Calculated properties

formula & symmetry & system & method & remark & result \\
\hline
Ni2 Sn3 & No. 164 & - & PBEsol+DMFT & - & max. long-lived d moment (PM state) 0.044 μB; largest instantaneous d-shell magnetic moment 0.947 μB; quasiparticle mass enhancement 1.175 \\
Na1 Np1 O5 P1 & No. 15 & - & r2SCAN & - & magnetization M 0.38 μ_B/atom \\
Ba6 Co1 Cu7 O24 Sr2 & No. 25 & - & r2SCAN & - & average volume per atom 12.2 Å³/atom \\
HfZrIn6 & P4/nmm & - & r2SCAN & - & calculated bandgap energy 0.00 eV \\
ordered MgSe0.5S0.5 & No. 122 & - & r2SCAN & - & m_e* 0.25 m₀ \\
LaSn & Cmcm & - & r2SCAN & - & per-axis rms displacement of La atoms from equilibrium at 0 K 0.037 Å; per-axis rms displacement of Sn atoms from equilibrium at 0 K 0.040 Å \\
Al1 Cu1 Ni1 & No. 63 & - & r2SCAN & - & E_form of the lowest-energy stoichiometric antisite pair 0.40 eV \\
ordered Mg0.2Zn0.8S0.8Se0.2 & No. 160 & +1% biaxial strain in the (0001) plane & r2SCAN & - & strain energy 1.823 meV atom⁻¹; half-trace of the in-plane stress tensor (compression negative) 1.385 GPa \\
Tl3B3Se10 & P-1 & - & r2SCAN shifted to the HSE06 gap & - & refractive index n at 49° from [010] (λ = 589 nm) 2.84; refractive index at 589 nm in a direction 27° from the a axis 2.87; refractive index at 589 nm at 42° to the c axis 3.22 \\
Br2 Hg3 Te2 & No. 199 & electron carriers & r2SCAN with spin–orbit coupling & - & Seebeck coefficient α for a doping density of 1e+18/cm³ at room temperature -504 uV/K; Seebeck coefficient α for a doping density of 1e+19/cm³ at room temperature -307 uV/K; Seebeck coefficient α for a doping density of 1e+20/cm³ at room temperature -130 uV/K; Seebeck coefficient α for a doping density of 1e+21/cm³ at room temperature -36 uV/K \\
Fd-3m HfW2(110) on Ia-3 Dy2O3(110) & - & - & r2SCAN+rVV10 with HSE06 band edges & this method failed a lab check: a barrier's change between two metals on one substrate; 4f levels left out & E_c − E_F at the interface 1.32 eV; E_F − E_v at the interface 4.17 eV \\
amorphous HfO2-ZrO2-La2O3 (molar ratio 54.5:40.8:4.7) & - & - & r2SCAN+rVV10 & a learned potential made the glass & high-frequency dielectric constant 4.49; ε_s 21.1 \\